formula  space group  functional  result
Co4Pd3Pt  Cm  EAM (force field)  unit cell volume (16 atoms) 206.7 Å³
ordered In1.5Al0.5O3  R3  DFT (PBE)  unit cell volume (hexagonal axes, 30 atoms) 359.1 Å³; volume per atom 11.97 Å³
Ga2AlAs3  Imm2  DFT (PBEsol)  unit cell volume (12 atoms) 273.3 Å³
Na4Pd(PO4)2  C2/m  r2SCAN meta-GGA  unit cell volume (30 atoms) 387.0 Å³